compound & space group & system & theory & remark & result \\
\hline
CaNb$_{2}$S$_{6}$ & C2/m & -3% uniaxial strain along [100] & GGA-PBEsol & - & volume per atom 23.5 Å³/atom \\
TaAu12 & Im-3 & (111) surface & r2SCAN meta-GGA & - & γ$_{surf}$ 1.00 J/m2 \\
Ba$_{2}$BiMnO$_{6}$ & Fm$\bar{3}$m & - & r²SCAN+U & - & density of electronic states at ε$_{F}$ 0.085 per eV per atom \\
Co3Ga & I4/mmm & - & r2SCAN meta-GGA & - & reflectance at 450 nm 49 %; reflectance at 550 nm 60 %; reflectance at 633 nm 62 %; reflectance at 650 nm 63 % \\
Fdd2 Au2O3(100) on P63/mmc MoSe2(0001) & - & - & r²SCAN+rVV10 & - & ideal work of separation (W$_{sep}$) 0.478 J/m2; shortest film–substrate distance 2.48 Å; interface dipole (ID) 1.14 eV \\
AlN & P63mc & Ta migration by the interstitial mechanism, wurtzite, charge +2, unpaired electrons: 1 & HSE06 hybrid DFT & - & ΔE$_{m}$ for migration in the (0 0 1) plane 1.62 eV \\
filled skutterudite ThRu$_{4}$P$_{12}$ & - & n-type carriers & HSE06 + SOC & - & peak thermoelectric power factor per relaxation time at 300 K 47 ×10¹⁰ W/(m K² s); peak thermoelectric power factor per relaxation time at 600 K 73 ×10¹⁰ W/(m K² s); peak thermoelectric power factor per relaxation time at 900 K 91 ×10¹⁰ W/(m K² s) \\
FeSi & C2/m & - & r2SCAN meta-GGA & - & zz component of the Fe electric-field-gradient tensor in its principal axis system 2.50 ×10²¹ V/m²; EFG asymmetry parameter η at the Fe site 0.95; zz component of the Si electric-field-gradient tensor in its principal axis system -2.45 ×10²¹ V/m²; EFG asymmetry parameter η at the Si site 0.04 \\
BiCu2AlSe4 & I-42m & - & r²SCAN+rVV10 & - & average Bader charge of Bi 1.08 e; average Bader charge of Cu 0.42 e; average Bader charge of Al 2.20 e; average Bader charge of Se -1.03 e \\
amorphous Si oxynitride with 40% N & - & - & r²SCAN+rVV10 & a learned potential made the glass & κ$_{min}$ (Cahill-Pohl, 300 K) 1.4 W/(m·K); high-T Cahill-Watson-Pohl minimum thermal conductivity 1.8 W/(m·K); longitudinal sound speed c$_{L}$ 8.04 km s⁻¹; transverse sound velocity 4.76 km s⁻¹ \\
Ba$_{2}$W$_{2}$N$_{5}$(001) surface & C2/m & - & r2SCAN meta-GGA & - & work function φ 1.37 eV \\
BaSrBiO$_{4}$ & I4mm & - & r2SCAN meta-GGA & - & volume per atom 17.6 Å³/atom \\
Hf5Co4Ru & P4/mmm & - & r2SCAN meta-GGA & - & calculated energy gap 0.00 eV \\
In$_{4}$SeS$_{5}$ & Pmmn & - & r²SCAN + SOC & The undoped crystal's own electrons and holes change the coefficient by 10 μV/K or more up to 10¹⁹ per cm³ at 900 K, and the second set's often at heavier doping and lower temperature too. Those values hang on the gap, and on giving electrons and holes the same relaxation time. r2SCAN usually makes a gap too narrow. HSE06 gives these bands a gap of 1.27 eV & intrinsic Seebeck coefficient along the a axis at 600 K -679 μV/K; intrinsic Seebeck coefficient along the a axis at 900 K -466 μV/K; undoped thermopower at 600 K with ∇T along b -392 μV/K; undoped thermopower at 900 K with ∇T along b -298 μV/K; intrinsic c-axis thermopower at 600 K -587 μV/K; intrinsic c-axis thermopower at 900 K -377 μV/K \\
Ta$_{4}$Ru$_{5}$Zn(110) surface & P4/mmm & 4.5 Å film & DFT-LDA & - & work function φ 4.55 eV \\
CsAcSnS$_{4}$ & P2$_{1}$/m & - & r²SCAN+rVV10 & - & electron effective mass 0.83 m₀ \\